Simulation summary

Within r²SCAN+rVV10, AlBiCl6 (P21/c) is found to have a molar heat capacity at constant volume at 50 K of 78.4 J/(mol K), a molar heat capacity at constant volume at 100 K of 127.2 J/(mol K), a molar heat capacity at constant volume at 200 K of 167.2 J/(mol K), a molar heat capacity at constant volume at 298 K of 182.4 J/(mol K), a molar heat capacity at constant volume at 600 K of 194.4 J/(mol K) and a molar heat capacity at constant volume at 1000 K of 197.6 J/(mol K).
ZrCs2Cl4F2 (C2/m) was studied in a learned potential, harmonic, at constant volume, on a structure that the potential relaxed and DFT didn't, where its harmonic phonon heat capacity at 298 K calculated with a machine-learned potential equals 207.9 J/(mol K).